Computed values

Calculations on Ti2ReOs (No. 225) with r²SCAN+rVV10 yield a cell volume V of 234.4 Å³ and a number of formula units Z of 4.
Calculations on CaGe2F6 (No. 84) with GGA-PBE yield a unit cell volume (18 atoms) of 466.0 Å³.
With r2SCAN meta-GGA, we obtain for SrAgTiNbO6 (R3) a unit cell volume (hexagonal axes, 30 atoms) of 365.7 Å³.
Calculations on Ti2Pt2SnPb (No. 115) with MACE-MPA-0 (machine-learned potential) yield a unit-cell volume of 124.1 Å³ and a number of formula units Z of 1.
Calculations on Ba2HfZrTe6 (No. 26) with r²SCAN+rVV10 yield a unit-cell volume of 667.8 Å³ and a number of formula units Z of 2.
Calculations on SrPd5Ge3 (No. 63) with r2SCAN meta-GGA yield a unit cell volume (36 atoms) of 660.6 Å³.
Calculations on Mg2AuAlTe4 (No. 121) with HSE06 hybrid DFT yield a cell volume V (16 atoms) of 507.7 Å³.
With r²SCAN+SOC, we obtain for BeZnS2 (No. 31) a conventional cell volume (8 atoms) of 134.8 Å³.
Calculations on K2LiRhH6 (No. 225) with HSE06 hybrid DFT yield a conventional cell volume of 479.8 Å³, a number of atoms in the cell of 40 and a volume per atom of 11.99 Å³.
Calculations on Si64Se (No. 215) with r2SCAN meta-GGA yield a conventional cell volume of 1312 Å³ and a number of atoms in the cell of 65.
Calculations on Y2AlTe (No. 63) with r²SCAN+rVV10 yield a unit cell volume (Z = 4) of 432.2 Å³ and a volume per atom of 27.01 Å³.
Calculations on MgZrIrIn (No. 216) with vdW-DF yield a cell volume V (Z = 4) of 303.0 Å³.
Calculations on GdMgTl2 (No. 123) with r2SCAN meta-GGA yield a cell volume (Z = 1) of 101.3 Å³.
Calculations on Rb3ClBr2 (P-3m1) with DFT-LDA yield a unit cell volume of 214.2 Å³ and a number of atoms in the cell of 6.
With MS-B86bl, we obtain for Cs2AgAuTe2 (No. 38) a unit cell volume (12 atoms) of 463.1 Å³ and a volume per atom of 38.59 Å³.
Calculations on Cs2SnCd2Te4 (No. 12) with r²SCAN+SOC yield a unit cell volume (Z = 2) of 700.8 Å³.
Calculations on L10 PdPt (No. 123) with GGA-PBE yield a unit cell volume of 30.82 Å³ and a number of atoms in the cell of 2.
With r²SCAN+U, we obtain for LiCrV2O4 (No. 13) a unit cell volume (Z = 2) of 149.6 Å³.
With PET-OMat-S (machine-learned potential), we obtain for WCuSe2 (No. 186) a unit-cell volume of 145.8 Å³ and a number of formula units Z of 2.
Calculations on Ca2CuSb (No. 139) with DFT-LDA yield a unit cell volume (8 atoms) of 188.2 Å³.
Calculations on Sr12Pd6In (No. 204) with r2SCAN meta-GGA yield a unit-cell volume (38 atoms) of 1319 Å³.
With r2SCAN meta-GGA, we obtain for Ba4SrAu3 (Cc) a volume of the unit cell (Z = 4) of 1432 Å³.
With HSE06 hybrid DFT, we obtain for K3Cr2P3S12 (No. 14) (remark: it relaxed far from the starting structure) a conventional cell volume (80 atoms) of 2286 Å³ and a volume per atom of 28.57 Å³.
With rev-vdW-DF2, we obtain for Zr3S3Se2Te (No. 156) a volume of the conventional unit cell of 220.0 Å³, a number of formula units Z of 1 and a volume per atom of 24.44 Å³.